Computed values

MS2 predicts that MgZnTe2 in P-4m2 (+1% biaxial strain in the (001) plane) has a hole mass (harmonic mean over directions) of 0.327 m_e.